Calculated properties

Crystal & Functional & Remark & Spin moment per Mn atom [Bohr magnetons] & expt. \\
\hline
hübnerite (MnWO4) & PBE+D3 & D3 may have made this false & 3.90 & ordered moment 4.42 μB (for Mn) \\